First-principles data

Calculations on CsTlAgF6 (I-4m2, no. 119) with r2SCAN yield a density of 5.33 g/cm³ and a cohesive energy of 3.21 eV/atom.
With r2SCAN, we obtain for Ti3AlO (Pm-3m, no. 221) a density of 4.47 g/cm³, a cohesive energy of 5.40 eV/atom and a states at Fermi level of 0.99 per eV per atom.
Calculations on F2Pb (Fm-3m, no. 225) with PBEsol yield a density of 7.958 g/cm³, a mean distance to the nearest neighbour of 2.552 Å, a lattice constant a of 5.893 Å and a mean distance from the F site to its 4 nearest neighbours of 2.552 Å. When it is measured, the density is 7.79 g/cm³ (fluorite, 300 K, X-ray density) and a = 5.93 Å (β, fluorite, 298 K).
With r2SCAN, we obtain for Ca3Y6Cu5Si5 (P-6m2, no. 187) a density of 4.03 g/cm³ and a cohesive energy of 4.45 eV/atom.
With r2SCAN+rVV10, we obtain for WMoO6 (P21/m) (no spin) a density of 5.79 g/cm³, a cohesive energy of 6.06 eV/atom and a states at Fermi level of 0.106 per eV per atom.
Calculations on Li2YScO4 (P2/c, no. 13) with r2SCAN yield a density of 3.87 g/cm³, an energy above competing phases of 33 meV/atom and a cohesive energy of 6.01 eV/atom.
Calculations on Fe3Pt (Pm-3n, no. 223) with r2SCAN yield a density of 11.42 g/cm³, an energy above competing phases of -2 meV/atom, a cohesive energy of 5.13 eV/atom and a states at Fermi level of 0.51 per eV per atom.
Calculations on LaC8 (Fddd) with r2SCAN yield a density of 3.90 g/cm³, an energy above competing phases of 28 meV/atom, a cohesive energy of 7.29 eV/atom and a states at Fermi level of 0.15 per eV per atom.
With r2SCAN, we obtain for Li2HPO4 (Pnma, no. 62) a density of 2.27 g/cm³, an energy above competing phases of 33 meV/atom and a cohesive energy of 4.77 eV/atom.
Calculations on Cs2SbBrCl6 (Fm-3m, no. 225) with r2SCAN+rVV10 yield a density of 3.35 g/cm³, an energy above competing phases of 84 meV/atom and a cohesive energy of 2.83 eV/atom.
With r2SCAN, we obtain for Li2SiAs2 (Ibam, no. 72) a density of 3.18 g/cm³, an energy above competing phases of 5 meV/atom and a cohesive energy of 3.21 eV/atom.
With r2SCAN, we obtain for PbOsF6 (P-1) a density of 6.73 g/cm³, an energy above competing phases of -15 meV/atom and a cohesive energy of 4.16 eV/atom.
With HSE06, we obtain for Cu4AuSc5O10 (P-1, no. 2) a density of 5.35 g/cm³ and an energy above competing phases of 36 meV/atom.
Calculations on AsTeIO7 (Pc, no. 7) with r2SCAN+D4 yield a density of 5.10 g/cm³.
Calculations on Al2PN (P-4m2) with PBEsol yield a density of 2.784 g/cm³, a mean distance to the nearest neighbour of 2.058 Å, a mean distance from P to its 4 nearest neighbours of 2.291 Å and a mean distance from N to its 4 nearest neighbours of 1.981 Å.
Calculations on GeTa4Te4 (Ibam, no. 72) with r2SCAN+rVV10 yield a density of 9.04 g/cm³, an energy above competing phases of 13 meV/atom, a cohesive energy of 5.69 eV/atom and a states at Fermi level of 0.08 per eV per atom.
With PBEsol, we obtain for CaIr2BeSi (I4mm, no. 107) a density of 9.76 g/cm³ and a states at Fermi level of 0.18 per eV per atom.
Calculations on Re2TcC (P-6m2, no. 187) with PBE yield a density of 16.12 g/cm³, an energy above competing phases of 23 meV/atom, a cohesive energy of 7.63 eV/atom and a states at Fermi level of 0.47 per eV per atom.
Calculations on MnNbI6 (P312, no. 149) with r2SCAN+U+rVV10 yield a density of 5.17 g/cm³ and an energy above competing phases of 26 meV/atom.
Calculations on TiTc2Al (Fm-3m) with r2SCAN yield a density of 7.83 g/cm³, an energy above competing phases of 113 meV/atom, a cohesive energy of 5.61 eV/atom and a states at Fermi level of 1.19 per eV per atom.
Calculations on CaHF (Pnma) with r2SCAN+rVV10 yield a density of 2.68 g/cm³ and a cohesive energy of 4.27 eV/atom.
With r2SCAN, we obtain for U3P2S2 (I-4, no. 82) a density of 9.42 g/cm³, an energy above competing phases of 32 meV/atom, a cohesive energy of 5.71 eV/atom and a states at Fermi level of 0.67 per eV per atom.
Calculations on Cs2Sn2O3 (I2_13, no. 199) with PBE yield a density of 4.77 g/cm³, an energy above competing phases of 14 meV/atom and a cohesive energy of 3.86 eV/atom. Experiment gives Cs2Sn2O3 (orthorhombic, Pnma) a density of 4.84 g/cm³.
Calculations on PbYCl5 (Pna21) with r2SCAN+rVV10 yield a density of 4.21 g/cm³, an energy above competing phases of 15 meV/atom and a cohesive energy of 4.15 eV/atom.